Computed values

Compound  Symmetry  Case  Functional  WF [eV]  experiment
cubic Al1 Rh1 Y4  No. 216  (111)-oriented surface, terminated by 3 Y, with RhAl3 beneath  r²SCAN  3.33  -
tetragonal Hf1 Nb1 Sn1 Ti1  No. 99  (110)-oriented surface, t_film = 7.4 Å  HSE  4.39  -
beta-dicobalt diphosphate  -  (110)-oriented surface, t_film = 5.0 Å  GGA-PBEsol  5.58  -
TiV5  C2/m  (11-1) surface  r²SCAN  3.73  -
tetragonal Au1 Ru1 Sc2  No. 123  (101)-oriented surface, terminated by a half-occupied layer of Ru, with Sc beneath  r²SCAN  3.44  -
orthorhombic Mo1 Ta3  No. 71  (010)-oriented surface, t_film = 9.2 Å  r²SCAN  4.77  -
monoclinic Ir2 O1 Sc6  No. 14  (110)-oriented surface  r²SCAN  3.18  -
tetragonal Al2 Co1 Mn1  No. 123  (001)-oriented surface, Al-terminated, with Co beneath  r²SCAN  3.47  -
V3SiC  Cmcm  (150) surface  r²SCAN  4.27  -
cubic niobium(III) nitride (NbN)  No. 225  (331)-oriented surface, terminated by a half-occupied layer of Nb, with N beneath  r²SCAN  3.77  NbN (Fm-3m): work function = 4.72 eV (MOCVD film, few at.% C and O)
Ni2MnGa  I4/mmm  (001) surface, ending in 2 Ni over MnGa  r²SCAN  4.46  -
cubic Co1 V1  No. 227  (110)-oriented surface  r²SCAN  4.64  -
orthorhombic Cu1 Rh3 Zn2  No. 65  (010)-oriented surface, t_film = 18.9 Å  HISS  4.92  -
rhombohedral As2 Cu4 Sr1  No. 166  (11-20)-oriented surface  r²SCAN  3.84  -
tetragonal Se1 V2  No. 129  2D slab, layer count 1  HISS+SOC  4.13  -
monoclinic Ag2 In1 Sr2  No. 15  (100)-oriented surface, t_film = 10.3 Å  LDA  2.78  -
triclinic Bi2 Rh1  No. 2  (100)-oriented surface  r²SCAN+rVV10  3.86  -
monoclinic Hf1 S2 Te2 V1  No. 10  2D slab, thickness of 2 layers  LDA  5.30  -
titanium(IV) selenide (TiSe2)  -  P_Se in a sheet, 1 out of 24  GGA-PBEsol  5.47  -
orthorhombic Ga2 Ho6 Tl1  No. 71  (111)-oriented surface  r²SCAN  3.52  -
hexagonal Al1 Pt2 Zr1  No. 194  (11-20)-oriented surface  r²SCAN  4.45  -
MgYPd  P-62m  (10-10) surface, 6.4 Å film  HSE  3.11  -
triclinic Cs2 Ge2 Pt1  No. 2  (010)-oriented surface  r²SCAN+rVV10  1.48  -
Ga1 La1 Rh1  -  thin film exposing the (10-10) face, around 12 Å in thickness, indices relative to the ordered structure's axes  rev-vdW-DF2  2.91  -